formula & space group & system & method & mean electron mass [electron masses] \\
\hline
Zn(BH4)2 & #98 & - & r2SCAN & 0.65 \\
NaTiP2O7 & P21/c & - & r2SCAN+U & 15.00 \\
C3H6N2O & I41/a & - & r2SCAN+rVV10 & 2.60 \\
CsY2TlTe4 & #187 & +2.4% equibiaxial strain in (0001) & r2SCAN & 0.58 \\